First-principles data

Formula; Space group; Functional; K/G; v_l [km/s]; Transverse speed of sound [km/s]; Mean sound velocity v_m [km/s]; Debye temperature T_D [K]; Minimum phonon thermal conductivity [W m-1 K-1]
NaVSi2O6; #15; r2SCAN+U; 1.67; 8.02; 4.63; 5.14; 694; 2.0